Computed values

Compound	Symmetry	Theory	Result
triclinic Mg<sub>2</sub>In<sub>4</sub>Ga	P1	r²SCAN	volume of the conventional unit cell (Z = 2) 323.7 Å³
YAuSnSe3	Pnma	r2SCAN+rVV10	volume of the conventional unit cell 627.6 Å³; number of formula units Z 4; volume per atom 26.15 Å³
hexagonal Y<sub>10</sub>Ge<sub>3</sub>Si<sub>3</sub>	P-62m	r²SCAN	volume of the conventional unit cell 399.5 Å³; number of formula units Z 1
cubic Rb<sub>2</sub>LiInF<sub>6</sub>	Fm-3m	PBE0	volume of the conventional unit cell (Z = 4) 604.8 Å³
tetragonal Ta<sub>2</sub>AuAl	I4/mmm	HSE	volume of the conventional unit cell (Z = 2) 133.5 Å³
monoclinic CaCN<sub>2</sub>	C2/m	rev-vdW-DF2	volume of the conventional unit cell (8 atoms) 116.9 Å³
rhombohedral ZrVN<sub>2</sub>	R-3m	GGA-PBEsol	volume of the conventional unit cell (hexagonal axes) 121.4 Å³; number of formula units Z 3
NbReSSe3	P3m1	rVV10	volume of the conventional unit cell 126.8 Å³; number of formula units Z 1; volume per atom 21.13 Å³
rhombohedral Ti<sub>2</sub>GaC	R3m	PET-OMAD-S (machine-learned potential)	volume of the conventional unit cell (hexagonal axes) 160.4 Å³; number of atoms in the cell 12
tetragonal Cs<sub>2</sub>NaBrF<sub>6</sub>	I4/mmm	r²SCAN	volume of the conventional unit cell 385.6 Å³; number of formula units Z 2
HfZrPdZn	P4mm	r²SCAN	volume of the conventional unit cell 72.90 Å³; number of formula units Z 1
rhombohedral Cd<sub>4</sub>Zn<sub>3</sub>SeTe<sub>6</sub>	R3m	PET-MAD-S 1.6 (machine-learned potential)	volume of the conventional unit cell (hexagonal axes, Z = 3) 1317 Å³; volume per atom 31.35 Å³